MnNNi3 [Pm-3m, No. 221] by PBE -> unit cell volume (Z = 1) 54.35 Å³
GeSn [P6_3mc, No. 186] by PET-OMat-S (machine-learned potential) -> unit cell volume (4 atoms) 120.2 Å³
Ge5Se7Sn2 [C2/m, No. 12] by PBEsol -> unit cell volume 641.0 Å³, number of atoms in the cell 28
Ca3O8V2 [C2/m, No. 12] by r2SCAN -> unit cell volume (Z = 2) 336.2 Å³, volume per atom 12.93 Å³
HKO3Se [P-1, No. 2] by LDA -> unit cell volume (Z = 2) 150.7 Å³
Ge2PdZr [P4/nmm, No. 129] by r2SCAN -> unit cell volume (8 atoms) 138.8 Å³, volume per atom 17.35 Å³
O7Sr2Ta2 [P2_1/c, No. 14] by r2SCAN -> unit cell volume 613.8 Å³, number of formula units Z 4
Ca2Fe2GaLaO8 [Pmc2_1, No. 26] by HSE06 -> unit cell volume 342.4 Å³, number of atoms in the cell 28